Computed values

We ran DFT-PBE on the rhodium lead arsenide Rh₆PbAs₄ [P-6m2] and found that its net moment per formula unit is 0.00 μB.